Computed values

Calculations on spinel Y2MgSe4 with r2SCAN meta-GGA yield a magnetic moment of 0.00 μB/formula unit.